Calculated properties

Calculations on magnesium zinc oxide (MgZn₃O₄) [Pm3̄m] with GGA-PBEsol yield a cell volume of 77.33 Å³, a number of formula units Z of 1 and a volume per atom of 9.666 Å³.
Calculations on WCo [Pmma] with r²SCAN yield a cell volume (4 atoms) of 51.25 Å³.
With GGA-PBE, we obtain for aluminum gallium antimonide (Al₃GaSb₄) [P4̄3m] a cell volume (8 atoms) of 241.6 Å³.
Calculations on InAgGeS₄ [I4̄] with r²SCAN yield a cell volume (Z = 2) of 329.0 Å³.
Calculations on Ti₄Cu₅Ag intermetallic [Cmmm] with HSE06 yield a cell volume (20 atoms) of 291.1 Å³.
Calculations on orthorhombic ZnCu₂SiS₄ with r²SCAN-L yield a cell volume (16 atoms) of 288.5 Å³.
With r²SCAN, we obtain for OsCePN [P4/nmm] a cell volume (Z = 2) of 131.8 Å³ and a volume per atom of 16.47 Å³.
With HSE06, we obtain for RbAgGeF6 [F-43m] a cell volume (Z = 4) of 633.6 Å³ and a volume per atom of 17.60 Å³.
With HSE06, we obtain for perovskite MoCaO₃ a cell volume (Z = 4) of 236.4 Å³.
Calculations on PtCuO2 [P2/m] with PBE0 yield a cell volume of 96.27 Å³ and a number of atoms in the cell of 8.
With GGA-PBE, we obtain for rock-salt BaO a cell volume (Z = 4) of 174.9 Å³.
With HSE06+D3, we obtain for rock-salt YbS [Fm3̄m] a cell volume (8 atoms) of 175.0 Å³.